DFT results

formula & space group & theory & γ [mJ/(mol K²)] \\
\hline
AlGaCo₂Mn₂Ti₂ & P4̄m2, no. 115 & PBEsol+DMFT & 87.28 \\